formula, space group, functional, result
SrMgZn2, R3m, SevenNet-l3i5 (machine-learned potential), cell volume (hexagonal axes) 308.0 Å³; number of formula units Z 3
ZnF2, Pa-3, DFT (r2SCAN), conventional cell volume 126.1 Å³; number of atoms in the cell 12
Pb2CGe, R3m, DFT (PBEsol), cell volume (hexagonal axes) 297.1 Å³; number of formula units Z 3
γ-CaCl2·4H2O, -, r2SCAN+rVV10, cell volume 363.0 Å³; number of formula units Z 2; volume per atom 12.10 Å³
InGa5As6, R3, MS-PBEl, "unit-cell volume (hexagonal axes, Z = 3) 867.7 Å³"
ZrTeS, C2/m, r2SCAN+rVV10, conventional cell volume 329.5 Å³; number of atoms in the cell 12; volume per atom 27.46 Å³
ZrVS4, P-3m1, r2SCAN+D3(BJ)-ATM, cell volume V (Z = 1) 121.4 Å³; volume per atom 20.24 Å³
SiGe2N4, P21/m, DFT (PBEsol), conventional cell volume (14 atoms) 163.8 Å³; volume per atom 11.70 Å³